DFT results

crystal; space group; system; functional; remark; result
K4ZnGa12P10; I-43m; temperature: 300; r²SCAN; -; 4ph scattering rate Γ_4ph normalised by the total rate for heat-carrying modes at 300 K (BTE with r2SCAN force constants) 7.5 %
ordered Sn0.3Si0.7; I-4m2; -0.5% (001) biaxial strain; GGA-PBEsol; -; mean atomic volume 24 Å3/atom
KNaPrNbO5; P4/nmm; -; r²SCAN; -; "wavenumber of the most intense Raman band 121 cm⁻¹; Tr(ε∞)/3 3.37"
Fe-Pt-Ni compound Fe5Pt4Ni; Pmmm; +2.4% (001) biaxial strain; HSE; -; theoretical bandgap energy 0.0 eV
rubidium thallium indium chloride (RbTlInCl3); C2/m; -; r²SCAN+rVV10 shifted to the HSE06 gap; -; "n (E ∥ b, λ = 589 nm) 2.22; refractive index at 589 nm normal to the ab plane 2.30; refractive index na at 589 nm 2.39"
rubidium lithium titanium selenide (RbLiTiSe3); C2/c; -; r²SCAN+rVV10 shifted to the HSE06 gap; -; "static refractive index n(0) 2.57; high-frequency dielectric constant 6.62; refractive index at a wavelength of 589 nm 2.97; optical anisotropy Δn in the long-wavelength limit 0.321; 589 nm birefringence 1.198; direct absorption onset at α = 1 μm⁻¹ 1.60 eV"
lanthanum nickel boride (La3Ni7B2); R-3m; -; r²SCAN; -; "average partial charge on lanthanum by Bader partitioning 1.18 e; average partial charge on nickel by Bader partitioning -0.40 e; average partial charge on boron by Bader partitioning -0.37 e"
strontium silicide (SrSi); Pnma; -; r²SCAN; -; "colour parameter L* 70; a* 4; CIELAB yellow-blue coordinate b* 5; chroma (C*ab) 6"
Ba2HfSe2S2; I4/mmm; selenium-site nitrogen, in the growth regime where the defect forms most readily; r²SCAN+rVV10 with HSE06 band edges; further charges may be stable; "defect formation energy at the valence band maximum (q = 0) 3.61 eV; defect formation energy at the valence band maximum (q = -1) 4.17 eV"
Sr3AlSbO7; I4mm; -; r²SCAN; -; "stiffness coefficient c11 278 GPa; stiffness coefficient c12 74.9 GPa; stiffness coefficient c13 79.9 GPa; stiffness coefficient c33 131 GPa; stiffness coefficient c44 76.3 GPa; stiffness coefficient c66 104 GPa"
Na (interstitial) at the boundary between the Si0.75Ge0.25 layer and the underlying Si(110); -; 1.19×10¹⁴ atoms/cm²; r²SCAN; the alloy is an ordered stand-in; "energy of an interstitial in bulk Si relative to the main interface site 0.15 eV; relative energy of the interface interstitial (main interface site as zero) 0.00 eV; energy of an interstitial in bulk Si0.75Ge0.25 relative to the main interface site -0.01 eV"
Sm2Ta2O7Cl2; C2/m; -; r²SCAN; -; "high-frequency dielectric constant 4.51; ionic contribution to the dielectric constant 18.0; refractive index (RI) 2.12; optical anisotropy Δn 0.074; sub-bandgap reflectance 0.130; electronic polarizability 24.2 Å³ per formula unit"
silver tin fluoride (Ag6SnF12); R-3; -; r²SCAN; -; "d ln M/d ln V -0.01; bulk modulus (K) 62.3 GPa"
La3CS2; C2/c; -; r²SCAN; -; "average partial charge on lanthanum by Bader partitioning 1.66 e; average partial charge on carbon by Bader partitioning -2.06 e; average partial charge on sulfur by Bader partitioning -1.46 e"
Ag-Zn compound Ag5Zn7; C2/m; -; r²SCAN; -; "reflectance (λ = 450 nm) 71 %; reflectance (λ = 550 nm) 72 %; reflectance (λ = 633 nm) 72 %; reflectance (λ = 650 nm) 74 %"
sodium copper sulfide (NaCu3S2); R-3m; -; HSE; doubtful; theoretical bandgap energy 0.8 eV
lutetium neptunium oxide (LuNpO4); P4/mmm; -; r²SCAN; -; "nearest-neighbour Np–O distance 2.26 Å; nearest-neighbour Lu–O distance 2.31 Å"
CuInGeS4; I-4; at T = 600 K; r²SCAN; -; "median mean free path of heat-carrying phonons 49 nm; median vg (heat carriers) 2.3 km/s; τ_median of heat-conducting phonons 18 ps"
strontium lanthanum iridium oxide (Sr2LaIrO6); R-3; -; r²SCAN; -; "MFA critical temperature Tc 157 K; Curie–Weiss temperature 157 K; energy span of the magnon dispersion 56 meV"
Ca2(Se2O5)(SeO3); P-1; -; HSE; -; "high-frequency dielectric constant 3.07; refractive index (RI) 1.75; optical anisotropy Δn 0.174; sub-bandgap reflectance 0.075; electronic polarizability 19.1 Å³ per formula unit"
Fe5W(PO4)6; P1; -; r²SCAN+U; -; "energy offset ΔE to the next same-spin valence band 0.18 eV; ΔE to VB top of opposite spin 1.09 eV"
rhenium nitride (Re2N); P63/mmc; -; r²SCAN; -; "absorption cross section per particle volume (C_abs/V) for a small sphere immersed in water, 400 to 700 nm 8.7 μm²/μm³; absorption cross section per particle volume (C_abs/V) for a small sphere immersed in water, 700 to 1350 nm 4.9 μm²/μm³"
Ga4N2AsSb; Pmm2; -; GGA-PBEsol; -; wavenumber of the lowest-lying optical phonon at the Brillouin zone centre (negative if imaginary) -86.51 cm⁻¹
ordered CdGe0.5Si0.5As2; I-4; at T = 300 K; r²SCAN+rVV10; -; "ω at 50% κph accumulation 30 cm⁻¹; ω at 90% κph accumulation 81 cm⁻¹"